Calculated properties

LuNbOs2 (space group P4/mmm), 189Os Mössbauer spectrum by r2SCAN → Os IS (vs. 189Ir source) -0.88 mm/s
ZrOsP (space group P-62m, no. 189), 189Os Mössbauer resonance by r2SCAN → Os IS (vs. 189Ir source) 0.50 mm/s
Ca2CdOsO6 (space group R3, no. 146), 189Os Mössbauer resonance by r2SCAN → Os IS (vs. 189Ir source) -0.90 mm/s
Nb6OsPt (space group Pm-3, no. 200), 189Os Mössbauer resonance by r2SCAN → Os IS (vs. 189Ir source) -1.44 mm/s, electric quadrupole interaction parameter eQV_zz for osmium 0.00 mm/s
Ce3Os (space group Pnma), 189Os Mössbauer spectrum by r2SCAN → Os IS (vs. 189Ir source) -2.59 mm/s